Calculated properties

beta-triniobium octabromide was studied in DFT-LDA, where its magnetic moment equals 0.00 μB per formula unit.

Within r²SCAN, tetragonal LaAuBi2 (space group No. 129) is found to have a magnetic moment of 0.00 μB per formula unit.

Within GGA-PBE, L21 MnNi2Sb is found to have a magnetic moment of 3.95 μB per formula unit.

Within r²SCAN, rhombohedral Ni3RhPt3 (space group No. 148) is found to have a magnetic moment of 4.89 μB per formula unit.

rhombohedral Si(BO3)Cl (space group No. 146) was studied in optB86b-vdW, where its magnetic moment equals 0.00 μB per formula unit.

Within r2SCAN+rVV10, monoclinic Cs2AuIn3Te6 (space group No. 15) is found to have a magnetic moment of 0.00 μB per formula unit.

tetragonal CaCu2O4 (space group No. 88) was studied in HSEsol, where its magnetic moment equals 0.00 μB per formula unit.

trigonal SnReS3Se (space group No. 156) was studied in rVV10 (remark: another spin order may be lower), where its magnetic moment equals 0.88 μB per formula unit.

CsCu2S2 (space group I4/mmm) was studied in r²SCAN, where its magnetic moment equals 0.00 μB per formula unit.

Within r2SCAN+D4, triclinic P14S6 (space group No. 1) is found to have a magnetic moment of 0.00 μB per formula unit.

hexagonal Co3Ir (space group No. 194) was studied in r²SCAN, where its magnetic moment equals 6.5 μB per formula unit.

tetragonal BaAl3Si (space group No. 107) was studied in r²SCAN, where its magnetic moment equals 0.00 μB per formula unit.

Within HSE, tetragonal Pd4CoNi4 (space group No. 139) is found to have a magnetic moment of 6.94 μB per formula unit.

monoclinic NiTi2P2O10 (space group No. 14) was studied in r²SCAN, where its magnetic moment equals 2.00 μB per formula unit.

orthorhombic FeCoNi3 (space group No. 63) was studied in HSE, where its magnetic moment equals 7.09 μB per formula unit.

tetragonal La2MnAlO6 (space group No. 123) was studied in DFT-LDA (remark: other calculations of this phase find no net moment), where its magnetic moment equals 2.56 μB per formula unit.

Within GGA-PBEsol, CoPt2Ni (space group Pmmm) is found to have a magnetic moment of 3.35 μB per formula unit.

cubic Fr2LiInCl6 (space group No. 225) was studied in HSEsol, where its magnetic moment equals 0.00 μB per formula unit.

monoclinic K2NaCeCl6 (space group No. 14) was studied in r2SCAN+U, where its magnetic moment equals 1.0 μB per formula unit.

monoclinic Sc3CoRh2Pt6 (space group No. 12) was studied in HISS (remark: another spin order may be lower), where its magnetic moment equals 4.17 μB per formula unit.

Within GGA-PBEsol, tetragonal KFe2As2 (space group No. 139) (remark: other calculations of this phase find no net moment) is found to have a magnetic moment of 1.62 μB per formula unit.

orthorhombic Sc7Cu2Te2 (space group No. 44) was studied in r²SCAN (remark: the magnetic order is undecided), where its magnetic moment equals 1.95 μB per formula unit.

triclinic Cs8Au8CrI15Br8 (space group No. 1) was studied in r2SCAN+rVV10 (remark: the magnetic order is undecided), where its magnetic moment equals 4.38 μB per formula unit.

Within r²SCAN, cubic CoPdGa2 (space group No. 225) is found to have a magnetic moment of 0.00 μB per formula unit.

Within r2SCAN+rVV10, monoclinic neptunium(IV) chloride (space group No. 12) is found to have a magnetic moment of 3.0 μB per formula unit.

tetragonal LiAuO2 (space group No. 131) was studied in r²SCAN, where its magnetic moment equals 0.00 μB per formula unit.

Within r2SCAN+rVV10, elpasolite caesium silver antimony chloride is found to have a magnetic moment of 0.00 μB per formula unit.

Li6ReO6 (space group P-1) was studied in r²SCAN (remark: the magnetic order is undecided), where its magnetic moment equals 1.00 μB per formula unit.

monoclinic Be2GeF6 (space group No. 5) was studied in r2SCAN+rVV10, where its magnetic moment equals 0.00 μB per formula unit.

Within HISS, tetragonal Hf5Fe4Ga (space group No. 123) (remark: another spin order may be lower) is found to have a magnetic moment of 1.27 μB per formula unit.

Within r²SCAN, cubic strontium hafnium oxide is found to have a magnetic moment of 0.00 μB per formula unit.

tetragonal TlCuF4 (space group No. 140) was studied in r²SCAN, where its magnetic moment equals 0.62 μB per formula unit.